Crystal	Space group	Functional	Result
V4AuC2As	P-6m2	r²SCAN	site-resolved magnetic moment (Au) 0.05 μ_B
MgMnPt4Al2	R-3m, no. 166	r²SCAN	site-resolved magnetic moment (Mn) 4.01 μ_B
Ag2CuBrCl3	R-3m, no. 166	r2SCAN+U	site-resolved magnetic moment (Cu) 0.23 μ_B; site-resolved magnetic moment (Br) 0.15 μ_B; site-resolved magnetic moment (Cl) 0.09 μ_B
NaMnTeO6	P-31c, no. 163	r²SCAN	site-resolved magnetic moment (Mn) 1.98 μ_B